When BaSnO₃ (110) with a RbHoO₂ (0001) overlayer is calculated with r²SCAN+rVV10 with HSE06 band edges (remark: 4f levels left out), the VBM of RbHoO₂ relative to BaSnO₃ is 2.51 eV and the CBM of RbHoO₂ relative to BaSnO₃ is 4.99 eV.
When CuInTe₂ (110) with a cubic CuI (110) overlayer is calculated with r²SCAN+rVV10 with dielectric-dependent hybrid r²SCAN band edges (remark: not checked against measurements), the VBM of CuI relative to CuInTe₂ is -0.66 eV and the CBM of CuI relative to CuInTe₂ is 1.50 eV.
We ran r²SCAN+rVV10 with HSE06 band edges on TiO₂ (101) [P4₂/mnm] with a BaSiO₃ (001) overlayer and found that its VBM of BaSiO₃ relative to TiO₂ is -1.62 eV and its CBM of BaSiO₃ relative to TiO₂ is 1.47 eV.
We ran r²SCAN+rVV10 with HSE06 band edges on MgF₂ (101) with a La₂Si₂O₇ (001) overlayer and found that its VBM of La₂Si₂O₇ relative to MgF₂ is 2.96 eV and its CBM of La₂Si₂O₇ relative to MgF₂ is 0.28 eV.
When cubic LaAlO₃ (110) with a MgF₂ (110) overlayer is calculated with r²SCAN+rVV10 with HSE06 band edges, the VBM of MgF₂ relative to LaAlO₃ is -3.05 eV and the CBM of MgF₂ relative to LaAlO₃ is 1.72 eV.
We ran r²SCAN+rVV10 with HSE06 band edges on I-42d MgGeP2(110) on P-4m2 CdZnTe2(100) [zincblende (110)] and found that its VBM of MgGeP₂ relative to CdZnTe₂ is -0.272 eV and its CBM of MgGeP₂ relative to CdZnTe₂ is 0.284 eV.
When Cmcm InBr(110) on R-3c Al2O3(01-12) is calculated with r²SCAN+rVV10 with HSE06 band edges, the VBM of InBr relative to Al₂O₃ is 3.73 eV and the CBM of InBr relative to Al₂O₃ is -3.16 eV.
When P63mc KSnAs(10-10) on I4/mmm Ca4As2O(101) is calculated with r²SCAN+rVV10 with HSE06 band edges, the VBM of KSnAs relative to Ca₄As₂O is 0.72 eV and the CBM of KSnAs relative to Ca₄As₂O is -0.27 eV.
When GaF₃ (11-20) with a BeO (10-10) overlayer is calculated with r²SCAN+rVV10 with HSE06 band edges, the VBM of BeO relative to GaF₃ is 2.06 eV and the CBM of BeO relative to GaF₃ is 3.89 eV.
We ran r²SCAN+rVV10 with HSE06 band edges on InGaAs₂ (001) [zincblende (100)] with a SrHfO₃ (010) overlayer and found that its VBM of SrHfO₃ relative to InGaAs₂ is -2.91 eV and its CBM of SrHfO₃ relative to InGaAs₂ is 2.27 eV.
When ZnAl₂S₄ (110) with a Ge (110) overlayer is calculated with r²SCAN+rVV10 with HSE06 band edges, the VBM of Ge relative to ZnAl₂S₄ is 2.37 eV and the CBM of Ge relative to ZnAl₂S₄ is -0.37 eV.
When Fm-3m LiCl(100) on Fm-3m Rb2PbCl6(100) is calculated with r²SCAN+rVV10 with HSE06 band edges, the VBM of LiCl relative to Rb₂PbCl₆ is -0.436 eV and the CBM of LiCl relative to Rb₂PbCl₆ is 5.18 eV.